When Dy3LaS6 (P21/m) (at 300 K) is calculated with r2SCAN, the cubic anharmonicity of the forces at classical thermal amplitudes as a percentage of the harmonic term is 17, the % of heat-carrying phonon scattering from 4ph processes is 4 and the percent of lattice heat conduction due to interband phonon tunneling is 6.
We ran r2SCAN on AlGaO6Te (P42nm) (at 600 K) and found that its cubic anharmonicity of the forces at classical thermal amplitudes as a percentage of the harmonic term is 16, its % of heat-carrying phonon scattering from 4ph processes is 5 and its percent of lattice heat conduction due to interband phonon tunneling is 6.
We ran r2SCAN+rVV10 on AlAs3Ba3 (Cmce) (at 300 K) and found that its cubic anharmonicity of the forces at classical thermal amplitudes as a percentage of the harmonic term is 20, its % of heat-carrying phonon scattering from 4ph processes is 5 and its percent of lattice heat conduction due to interband phonon tunneling is 15.
When Lu2Mo3O12 (C2/c) (at 300 K) is calculated with r2SCAN, the cubic anharmonicity of the forces at classical thermal amplitudes as a percentage of the harmonic term is 14, the % of heat-carrying phonon scattering from 4ph processes is 12 and the percent of lattice heat conduction due to interband phonon tunneling is 33.
When Ti2Cu (I4/mmm) (at 600 K) is calculated with r2SCAN, the cubic anharmonicity of the forces at classical thermal amplitudes as a percentage of the harmonic term is 18, the % of heat-carrying phonon scattering from 4ph processes is 19 and the percent of lattice heat conduction due to interband phonon tunneling is 6.
We ran r2SCAN+rVV10 on Ga2S3 (Cmc21) (at 600 K) and found that its cubic anharmonicity of the forces at classical thermal amplitudes as a percentage of the harmonic term is 23, its % of heat-carrying phonon scattering from 4ph processes is 12 and its percent of lattice heat conduction due to interband phonon tunneling is 16.
We ran r2SCAN+U on CrGaO6Sn (P42nm) (at 600 K) and found that its cubic anharmonicity of the forces at classical thermal amplitudes as a percentage of the harmonic term is 22, its % of heat-carrying phonon scattering from 4ph processes is 12 and its percent of lattice heat conduction due to interband phonon tunneling is 27.
We ran r2SCAN on CaLiMgN3Si (C2/m) (at 300 K) and found that its cubic anharmonicity of the forces at classical thermal amplitudes as a percentage of the harmonic term is 14, its % of heat-carrying phonon scattering from 4ph processes is 11 and its percent of lattice heat conduction due to interband phonon tunneling is 11.